Formula	Space group	Functional	Theoretical energy gap for one spin direction [eV]
NaPu5Br12	C2/m	HSE06	5.72